First-principles data

NbAu2/β-Ga2O3(100) Schottky junction | r2SCAN with HSE06 band edges (remark: this method failed its lab check) | Ec − EF at the interface 0.73 eV | EF − Ev at the interface 3.46 eV